1. silver iron phosphide (AgFeP) (No. 189): DFT (PBE) unit cell volume 134.9 Å³, number of formula units Z 3
2. potassium thallium osmium chloride (KTl2OsCl8) (No. 10): r²SCAN+rVV10 unit cell volume 345.6 Å³, number of formula units Z 1, volume per atom 28.80 Å³